Computed values

Q: What does EAM (force field) give for Ti3Pt2Ni (space group P21/m) (remark: doubtful: it relaxed to a cell whose proportions differ from the given one's by over 8%)?
A: The cell volume (12 atoms) is 185.4 Å³.

Q: What does GGA-PBEsol give for Ba3PdAs4 (barium palladium arsenide) (space group Immm)?
A: The cell volume (Z = 2) is 470.5 Å³.

Task: estimate the r2SCAN meta-GGA result for CrSe (space group Cmcm).
Answer: cell volume (8 atoms) 154.2 Å³

Q: What does r2SCAN meta-GGA give for Ca3Si4 (space group C2/c)?
A: The cell volume (28 atoms) is 627.2 Å³.

Q: What does PET-OMAD-S+D3(BJ) (machine-learned potential) give for CaP4 (calcium phosphide) (space group P21/c)?
A: The cell volume (10 atoms) is 215.1 Å³.

Task: estimate the HSE06 hybrid DFT result for Mn3Sn intermetallic (space group Pm-3m) (remark: not the ground state).
Answer: cell volume (Z = 1) 76.17 Å³

Task: estimate the r2SCAN+rVV10 result for Si2O3(OH)2·2H2O (space group Pna21).
Answer: cell volume 702.6 Å³, number of atoms in the cell 60 and volume per atom 11.71 Å³

Task: estimate the r2SCAN meta-GGA result for AlMo3N5 (aluminum molybdenum nitride) (space group Pmn21).
Answer: cell volume (Z = 2) 182.9 Å³

Q: What does GGA-PBEsol give for half-Heusler lithium zinc arsenide (space group F-43m)?
A: The cell volume is 203.6 Å³, the number of formula units Z is 4 and the volume per atom is 16.96 Å³.

Q: What does GGA-PBE give for Cd2SeS (space group Pmn21)?
A: The cell volume is 223.1 Å³, the number of atoms in the cell is 8 and the volume per atom is 27.88 Å³.

Q: What does r2SCAN meta-GGA give for potassium dihydrogen phosphate (space group Fdd2)?
A: The cell volume is 775.0 Å³ and the number of formula units Z is 8.

Task: estimate the HSE06 hybrid DFT result for LaY3Sb2Se2 (space group Pm).
Answer: cell volume 222.4 Å³, number of formula units Z 1 and volume per atom 27.80 Å³

Task: estimate the r2SCAN meta-GGA result for ZrTiN2 (zirconium titanium nitride) (space group R-3m).
Answer: cell volume (hexagonal axes) 263.5 Å³ and number of formula units Z 6

Q: What does r2SCAN+U give for Co3Fe2GeO8 (space group R3m)?
A: The cell volume (hexagonal axes) is 439.3 Å³ and the number of formula units Z is 3.

Task: estimate the r2SCAN+rVV10 result for potassium disilicate (space group Cc).
Answer: cell volume (Z = 8) 1133 Å³ and volume per atom 15.74 Å³

Q: What does GGA-PBEsol give for gamma-MnS (space group P63mc) (remark: not the ground state)?
A: The cell volume (Z = 2) is 85.02 Å³.

Q: What does r2SCAN meta-GGA give for Cu3O4 (copper oxide) (space group Pm-3n)?
A: The cell volume (14 atoms) is 143.9 Å³ and the volume per atom is 10.28 Å³.

Task: estimate the GGA-PBEsol result for WMoN2 (tungsten molybdenum nitride) (space group Cc).
Answer: cell volume 318.0 Å³ and number of atoms in the cell 32

Q: What does HSE06 hybrid DFT give for Mg6SeS5 (space group P-4m2)?
A: The cell volume is 343.4 Å³, the number of atoms in the cell is 12 and the volume per atom is 28.62 Å³.

Q: What does CHGNet 0.3.0 (machine-learned potential) give for SrAl2Se4 (strontium aluminum selenide) (space group Cccm)?
A: The cell volume (Z = 4) is 764.6 Å³.

Task: estimate the r2SCAN meta-GGA result for MgHfAuIn (space group P4mm).
Answer: cell volume 80.20 Å³ and number of formula units Z 1

Q: What does DFT-LDA give for YAu2Si2 (yttrium gold silicide) (space group I4/mmm)?
A: The cell volume (10 atoms) is 176.9 Å³.

Task: estimate the r2SCAN meta-GGA result for marcasite iron disulfide (space group Pnnm).
Answer: cell volume (Z = 2) 80.88 Å³ and volume per atom 13.48 Å³

Q: What does r2SCAN+rVV10 give for RuAlSb (ruthenium aluminum antimonide) (space group Cmce)?
A: The cell volume is 881.8 Å³, the number of formula units Z is 16 and the volume per atom is 18.37 Å³.